Calculated properties

When Sc6BCSn2 (Fm-3m, #225) is calculated with LDA, the volume of the conventional unit cell (Z = 4) is 724.3 Å³.